{"compound": "In3VO7", "space_group": "Cmcm", "system": "electrons", "method": "r2SCAN + SOC", "Seebeck coefficient at 900 K and a carrier concentration of 1e+18 cm⁻³ [μV K⁻¹]": -767, "Seebeck coefficient at 900 K and a carrier concentration of 1e+19 cm⁻³ [μV K⁻¹]": -568, "Seebeck coefficient at 900 K and a carrier concentration of 1e+20 cm⁻³ [μV K⁻¹]": -371, "Seebeck coefficient at 900 K and a carrier concentration of 1e+21 cm⁻³ [μV K⁻¹]": -184}
{"compound": "AgGa5Te8", "space_group": "C2", "system": "hole transport", "method": "r2SCAN + SOC", "remark": "The undoped crystal's own electrons and holes change the coefficient by 10 μV/K or more up to 10¹⁸ per cm³ at 300 K, up to 10¹⁹ at 600 K and up to 10²⁰ at 900 K, and the second set's often at heavier doping and lower temperature too. Those values, of which some even have their sign reversed, hang on the gap, and on giving electrons and holes the same relaxation time. r2SCAN usually makes a gap too narrow. HSE06 gives these bands a gap of 0.56 eV", "Seebeck coefficient at 900 K and a carrier concentration of 1e+18 cm⁻³ [μV K⁻¹]": -108, "Seebeck coefficient at 900 K and a carrier concentration of 1e+20 cm⁻³ [μV K⁻¹]": 228, "Seebeck coefficient at 900 K and a carrier concentration of 1e+21 cm⁻³ [μV K⁻¹]": 81}
{"compound": "CoAsO4", "space_group": "I41md", "system": "hole transport", "method": "r2SCAN+U + SOC", "Seebeck coefficient at 900 K and a carrier concentration of 1e+18 cm⁻³ [μV K⁻¹]": 879, "Seebeck coefficient at 900 K and a carrier concentration of 1e+19 cm⁻³ [μV K⁻¹]": 681, "Seebeck coefficient at 900 K and a carrier concentration of 1e+20 cm⁻³ [μV K⁻¹]": 483, "Seebeck coefficient at 900 K and a carrier concentration of 1e+21 cm⁻³ [μV K⁻¹]": 286}
{"compound": "Rb2UO2Cl4·2H2O", "space_group": "P-1", "system": "hole transport", "method": "r2SCAN + SOC", "remark": "The holes are so heavy that they may hop rather than move in bands, which the calculation assumes", "Seebeck coefficient at 900 K and a carrier concentration of 1e+18 cm⁻³ [μV K⁻¹]": 760, "Seebeck coefficient at 900 K and a carrier concentration of 1e+19 cm⁻³ [μV K⁻¹]": 561, "Seebeck coefficient at 900 K and a carrier concentration of 1e+20 cm⁻³ [μV K⁻¹]": 362, "Seebeck coefficient at 900 K and a carrier concentration of 1e+21 cm⁻³ [μV K⁻¹]": 160}